{"compound": "Sc8P3NSe4", "space_group": "R-3m", "method": "DFT (r2SCAN)", "electric field gradient Vzz at P [×10²¹ V/m²]": 0.47, "η of the EFG at P": 0.65, "electric field gradient Vzz at N [×10²¹ V/m²]": 0.22, "η of the EFG at N": 0.00, "unsigned quadrupole coupling constant (QCC) of N [MHz]": 0.107, "N NQR frequency ν_NQR (highest line) [MHz]": 0.080}
{"compound": "ordered Mg0.5Zn0.5Hf2", "space_group": "P4/mmm", "method": "DFT (r2SCAN)", "wavelength of the reflectance dip [nm]": 480, "reflectance at the dip minimum [%]": 50}
{"compound": "TlZnGaO4", "space_group": "R3m", "method": "DFT (r2SCAN)", "V/N [Å³ per atom]": 12.2}
{"compound": "PbBrI", "space_group": "P21/m", "system": "+1% biaxial strain in the (100) plane", "method": "rVV10", "E_strain [meV atom⁻¹]": 0.608, "mean biaxial stress (tension positive) [GPa]": 0.241}
{"compound": "Y2S3", "space_group": "P2_1/m", "method": "r²SCAN shifted to the HSE06 gap", "calculated optical absorption onset relative to Eg [eV]": 0.61, "photon energy hν at the 10 per micron onset of direct absorption [eV]": 3.73, "direct contribution to the absorption coefficient at 589 nm [per μm]": 0.010, "photovoltaic efficiency limit of a 0.5 μm film from direct optical transitions [%]": 8.3}
{"compound": "BaP8", "space_group": "P-1", "method": "GW (G0W0@r²SCAN)", "calculated Eg [eV]": 1.56}
{"compound": "Na5InS4", "space_group": "P2_1/m", "method": "r²SCAN shifted to the HSE06 gap", "nb(589 nm)": 2.05, "index of refraction along c at a wavelength of 589 nm": 2.06, "refractive index at 589 nm for light polarized along a": 2.08}
{"compound": "InAl3As4", "space_group": "P-43m", "method": "DFT (r2SCAN)", "direction-averaged coefficient of linear thermal expansion (CLTE) at 300 K [10⁻⁶/K]": 4.9, "mean coefficient of linear thermal expansion from 300 to 1000 K [10⁻⁶/K]": 5.6, "direction-averaged linear thermal expansivity at 300 K from a full quasi-harmonic calculation [10⁻⁶/K]": 5.0, "mode-averaged Grüneisen parameter ⟨γ⟩ at T = 300 K": 0.67, "thermal pressure coefficient at 300 K [MPa/K]": 1.0, "zero-point volume expansion [% of volume]": 0.41}
{"compound": "Cs3OsN3", "space_group": "P6_3/m", "method": "r²SCAN+rVV10", "splitting of the top two valence bands [eV]": 0.04}
{"compound": "Mg2TiRh4In", "space_group": "P4/mmm", "method": "DFT (r2SCAN)", "shear modulus [GPa]": 83.1, "tensile modulus [GPa]": 213, "Poisson ratio": 0.28, "volumetric mass density [g cm⁻³]": 8.61, "hydrostatic bulk modulus [GPa]": 165, "universal anisotropic index": 0.04}
{"compound": "InGa3Se3S", "space_group": "Pm", "system": "sheet, 1 layer", "method": "PET-OMat-S+D3(BJ) (machine-learned potential)", "cleavage energy [J m-2]": 0.29}
{"compound": "Pd", "space_group": "Fm-3m", "system": "substitutional Re impurity (RePd), x_Re = 12.5%", "method": "LAK", "remark": "doubtful", "total spin magnetic moment of the cell [μ_B]": 3.486}